Computed values

At the GW (G₀W₀@r2SCAN) level, potassium magnesium trichloride in #127 shows a theoretical least direct gap of 8.37 eV, a quasiparticle weight at valence top of 0.82 and a quasiparticle weight at conduction bottom of 0.86. According to DFT (LDA), MgPd3Cu2 in #164 (+4.5% biaxial strain in the (10-10) plane) has an energy relative to the unstrained cell of 36.49 meV/atom and a mean in-plane stress, positive in tension of 9.345 GPa. According to HSE06 with spin–orbit coupling, Bi3AsTe3 in #11 has a undoped conductivity over relaxation time (best conducting, 300 K) of 8.8 ×10¹⁸ per Ω m s, a undoped conductivity over relaxation time (best conducting, 600 K) of 16 ×10¹⁸ per Ω m s, a undoped conductivity over relaxation time (best conducting, 900 K) of 26 ×10¹⁸ per Ω m s, a undoped conductivity over relaxation time (second, 300 K) of 5.0 ×10¹⁸ per Ω m s, a undoped conductivity over relaxation time (second, 600 K) of 11 ×10¹⁸ per Ω m s and a undoped conductivity over relaxation time (second, 900 K) of 22 ×10¹⁸ per Ω m s. According to HSE06+D3(BJ), Sn2S3Se in P-1 (-3.6% biaxial strain in the (001) plane, other dimensions held) has a theoretical band gap of 1.22 eV. At the DFT-r2SCAN level, LiSrSbS3 in #14 shows a highest phonon frequency of 354 cm-1, a highest longitudinal phonon frequency at gamma of 354 cm-1, a mean phonon frequency of 182 cm-1, a Debye temperature of the mean phonon frequency of 348 K, a widest phonon gap of 12 cm-1 and a zero point energy of 33.8 meV/atom. According to r2SCAN with HSE06 band edges, O on the F site in Sc(TeO3)F in #52 (remark: further charges may be stable) has an emission width at 300 K (electron capture at charge 0) of 0.72 eV. According to r2SCAN+rVV10, TlSbSe2 in #11 has a distance to the next valence band of 0.15 eV. According to DFT-r2SCAN, Y6Co2Al in #71 has a net moment of 0.04 μB per atom.